First-principles data

Crystal & Symmetry & Theory & Result \\
\hline
tetragonal BaPr2PdO5 & P4/mbm, tetragonal & DFT (r2SCAN) & mean Bader basin volume (Ba) 23.6 Å³; mean Bader basin volume (Pr) 16.2 Å³; mean Bader basin volume (Pd) 16.8 Å³; mean Bader basin volume (O) 13.1 Å³ \\
triclinic C9H9N3O6RbS2V & P-1, triclinic & r2SCAN+rVV10 & mean Bader basin volume (Rb) 26.3 Å³; mean Bader basin volume (V) 7.8 Å³; mean Bader basin volume (C) 9.4 Å³; mean Bader basin volume (O) 17.4 Å³; mean Bader basin volume (N) 11.1 Å³; mean Bader basin volume (H) 5.2 Å³ \\
monoclinic CaTaF7 & P21/m, monoclinic & DFT (r2SCAN) & mean Bader basin volume (Ca) 11.8 Å³; mean Bader basin volume (Ta) 8.5 Å³; mean Bader basin volume (F) 12.6 Å³ \\
Nb2AuGa & P4/mmm & DFT (r2SCAN) & mean Bader basin volume (Nb) 15.2 Å³; mean Bader basin volume (Au) 21.8 Å³; mean Bader basin volume (Ga) 15.4 Å³ \\
trigonal Sc3Cu2Ga & P-3m1, trigonal & DFT (r2SCAN) & mean Bader basin volume (Sc) 11.7 Å³; mean Bader basin volume (Cu) 22.3 Å³; mean Bader basin volume (Ga) 25.7 Å³ \\
tetragonal Au5ZnSb & P4/mmm, tetragonal & DFT (r2SCAN) & mean Bader basin volume (Au) 20.1 Å³; mean Bader basin volume (Zn) 11.5 Å³; mean Bader basin volume (Sb) 23.0 Å³ \\
tetragonal Fe3Pd12Pt & P4/mmm, tetragonal & DFT (r2SCAN) & mean Bader basin volume (Fe) 10.7 Å³; mean Bader basin volume (Pd) 15.3 Å³; mean Bader basin volume (Pt) 17.2 Å³ \\
rock-salt SnSe & Fm-3m & r2SCAN+rVV10 & mean Bader basin volume (Sn) 23.6 Å³; mean Bader basin volume (Se) 30.0 Å³ \\
orthorhombic Cs2LiSrBr5 & Cmc21, orthorhombic & r2SCAN+rVV10 & mean Bader basin volume (Cs) 38.7 Å³; mean Bader basin volume (Li) 4.1 Å³; mean Bader basin volume (Sr) 19.7 Å³; mean Bader basin volume (Br) 45.7 Å³ \\
tetragonal Au2Bi & I4/mmm, tetragonal & DFT (r2SCAN) & mean Bader basin volume (Au) 21.1 Å³; mean Bader basin volume (Bi) 22.7 Å³ \\
orthorhombic Y4RhAl3 & Pmm2, orthorhombic & DFT (r2SCAN) & mean Bader basin volume (Y) 18.3 Å³; mean Bader basin volume (Rh) 33.4 Å³; mean Bader basin volume (Al) 28.5 Å³ \\
tetragonal Cs2PtI4 & I4/mmm, tetragonal & r2SCAN+rVV10 & mean Bader basin volume (Cs) 39.6 Å³; mean Bader basin volume (Pt) 29.2 Å³; mean Bader basin volume (I) 49.4 Å³ \\